DFT results

According to r²SCAN, Ca₃Zn₂Ge₃ (Cmcm, #63) has a reflectivity (450 nm) of 57 %, a reflectivity (550 nm) of 52 %, a reflectivity (633 nm) of 53 % and a reflectivity (650 nm) of 52 %.
At the r²SCAN level, half-Heusler MnIrSn shows a net spin moment of 0.0 μ_B/atom.
At the HSE06 level, the (001) surface plane of CuScOSe (P4/nmm, #129) (terminated by half a layer of Cu over Se, from the bulk band edges) shows a surface ionisation energy of 5.6 eV.
According to r²SCAN, orthorhombic ReO₂ has a linear strain along a (%) per 1% increase in volume of 0.41, a Δb/b (%) per 1% ΔV/V of 0.27 and a Δc/c (%) per 1% ΔV/V of 0.32.
According to r2SCAN+rVV10, Mn₂AsTe₂ (R3̄m, #166) has a 5s orbital population per Te atom (occupied states) of 1.9, a band center ε_5s − EF of occupied Te states of -11.23 eV, a 5p orbital population per Te atom (occupied states) of 4.4 and a band center ε_5p − EF of occupied Te states of -2.80 eV.
According to HSE06, Ba₃Sb₂O₈ (R3̄m, #166) has a frequency of the lowest Γ-point optical mode (negative values denote imaginary frequencies) of -60.03 cm^-1.
According to PBEsol, BiMoN2 (R-3m) has a density of states N(E) averaged over approximately EF ± 0.2 eV of 0.763 states/eV per atom and an avg. Fermi velocity vF of 3.727 10⁵ m/s.
According to r²SCAN, the (101) surface plane of Sr₄TiMo₃O₁₂ (P4/mmm, #123) has a surface energy σ of 1.4 J m⁻².
At the HSE06 level, Ca₃Sb₂F (Pnma, #62) shows a theoretical band gap including spin-orbit coupling of 0.00 eV.
At the r2SCAN+rVV10 level, La₆PtP₂Se₃ (C2/m, #12) shows a formation energy from the elements of -2.0 eV per atom.
At the r2SCAN+rVV10 level, Sr₂Ca₂As₂O (I4/mmm, #139) shows a V/N of 24 Å3/atom.
At the r²SCAN level, La4AcN5 (Immm) shows an energy above the ground-state hull of 18 meV atom⁻¹, an E_coh of 5.78 eV per atom, a density of 7.39 g/cm3 and a formation enthalpy with spin-orbit coupling of -1.466 eV per atom.
At the r²SCAN level, CuNbS₃ (Cmcm, #63) shows a real dielectric function ε1(633 nm) of 16 and an Im(ε) at 633 nm of 12.
According to rVV10, BaSrScNbO₆ (Cm, #8) (biaxially strained by +0.5% in the (001) plane) has a theoretical band gap of 2.9 eV.
At the r2SCAN+rVV10 shifted to the HSE06 gap level, Tl3Nd2SmSe6 (C2/m) (remark: 4f levels left out) shows a theoretical absorption onset energy minus bandgap of 0.99 eV, an E_onset (direct absorption, α = 10/μm) of 3.41 eV, an α_direct at λ = 589 nm of 0.00 per μm and an ideal solar conversion efficiency of a 0.5 micron thick PV cell without phonon-assisted absorption of 5.6 %.
At the r2SCAN+rVV10 level, TiN (100)/Cu₂SnS₃ (010) (remark: this method failed a lab check: work of separation) shows a work per unit area to separate the interface into two free surfaces of 1.20 J m⁻².